Measurements on ZrN (Fm-3m) find a formation enthalpy of -368.4 kJ/mol (B1).
Q: What does BEEF-vdW give for rock-salt zirconium nitride (compare: structure)?
A: The BEEF-vdW formation energy is -1.664 eV/atom, the BEEF-vdW ensemble standard deviation of the formation energy is 0.237 eV/atom, the ensemble standard deviation of the energy relative to the lower-energy structure reported in its trial is 10 meV atom⁻¹ and the percentage of ensemble members favoring it over the trial's reported lower-energy structure is 19 %.